Co3Si2 (space group R-3m) by MACE-MPA-0 (machine-learned potential) => unit cell volume (hexagonal axes) 359.2 Å³, number of formula units Z 6
SrAu2CuSn (space group I-4m2) by DFT-HSE06 => unit cell volume 227.8 Å³, number of atoms in the cell 10, volume per atom 22.78 Å³
Na<sub>6</sub>TlSb<sub>4</sub> (space group C2/c) by r2SCAN+rVV10 => conventional cell volume 2519 Å³, number of formula units Z 8
AuGaSeTe (space group P-6m2) by PBE+D3 => unit cell volume 228.9 Å³, number of formula units Z 2
Ga4O3(AsO4)2 (space group P1) by r2SCAN+D4 => unit cell volume (17 atoms) 242.1 Å³
SrVO<sub>3</sub>F (space group Pnma) by DFT-r2SCAN => unit-cell volume (Z = 4) 335.5 Å³, volume per atom 13.98 Å³
Mg<sub>8</sub>ZnCdO<sub>10</sub> (space group P2/m) by DFT-PBE => volume of the conventional unit cell 201.4 Å³, number of formula units Z 1
Hf<sub>5</sub>S<sub>7</sub>Se<sub>3</sub> (space group Cm) by rVV10 => unit cell volume 710.9 Å³, number of formula units Z 2, volume per atom 23.70 Å³
VW<sub>2</sub>SiGe<sub>5</sub> (space group Cm) by DFT-PBEsol => cell volume V (Z = 2) 259.5 Å³, volume per atom 14.42 Å³
Au<sub>2</sub>Zn<sub>3</sub> (space group I4/mmm) by DFT-r2SCAN => conventional cell volume 154.5 Å³, number of formula units Z 2
CuCrTiS4 (space group Imma) by DFT-r2SCAN => unit cell volume (28 atoms) 490.3 Å³
In<sub>4</sub>Sb<sub>3</sub>P (space group I-42m) by DFT-HSE06 => unit cell volume 518.7 Å³, number of formula units Z 2